First-principles data

With r²SCAN, we obtain for rhombohedral NaScBi₂O₆ (space group R3) a computed E_g of 1.07 eV.

With HSE, we obtain for tetragonal CsBrCl (space group I4/mmm) a computed E_g of 3.30 eV.